Calculations on BaSnTeO6 (P312) with HSE06+D3 yield a cell volume V of 139.0 Å³ and a number of atoms in the cell of 9.